Simulation summary

Ca1 F6 Na2 Ni1 in P2₁/c, No. 14 was studied in HSE, where its theoretical band gap equals 6.59 eV. Within rev-vdW-DF2, SeO2 in P42/mbc is found to have an onset of strong absorption (10 per μm) of 3.761 eV, a reflectance at 589 nm of 16.21 %, a refractive index at 589 nm of 2.348, an extinction coefficient at 589 nm of 0.000, a refractive index at 193 nm of 1.503 and an extinction coefficient at 193 nm of 1.393. When SeO2 (P42/mbc) is measured, the refractive index is 1.76 (at 589 nm). C₈H₆N₄ in P-1, No. 2 was studied in r2SCAN+rVV10, where its mean electron effective mass equals 14.00 electron masses. Within r2SCAN+rVV10, a film of SiO₂(100) (P4₁2₁2) on half-Heusler LiZnN(110) is found to have a shortest distance across of 1.70 Å. Within r2SCAN+rVV10 shifted to the HSE06 gap, HgCN2 in P21/c is found to have a refractive index at long wavelengths of 2.11, an electronic permittivity of 4.46, a refractive index at 589 nm of 2.19, a birefringence at long wavelengths of 0.697, a birefringence at 589 nm of 0.782 and a Abbe number of 20. Within r2SCAN+rVV10, a film of tetragonal Nb₄O₅(100) on orthorhombic Si₂N₂O(110) is found to have a shortest distance across of 1.63 Å and an interface dipole of -0.31 eV. La on Sr's site in Sr2TiO3F2 in P4/nmm (site 2c at 0.25 0.25 0.4, in the growth that favours it most) was studied in r2SCAN with HSE06 band edges (remark: further charges may be stable), where its formation energy with Fermi level at valence band top (charge +1) equals -2.61 eV. Within r2SCAN+rVV10, calcium zirconium trioxide in R-3, No. 148 (remark: doubtful) is found to have a hole mass (harmonic mean over directions) of 2.468 m_e. α-Mg3Bi2 in P-3m1 was studied in optB86b-vdW, where its net magnetic moment equals 0.00 μB per atom. Within r²SCAN, Al1 Fe3 Pt12 in P4/mmm, No. 123 is found to have a mean Bader basin volume (Fe) of 9.5 Å³, a mean Bader basin volume (Pt) of 16.8 Å³ and a mean Bader basin volume (Al) of 5.1 Å³. Within r²SCAN, a neutral Cu vacancy in AgCu2TeO6 in C2/c (Cu-rich) is found to have a formation energy of 3.01 eV. Within r2SCAN+rVV10, a film of orthorhombic Sr₂Ta₂O₇(010) on trigonal CaMg₂Bi₂(0001) is found to have a work of separation of 0.97 J/m² and a shortest distance across of 2.02 Å.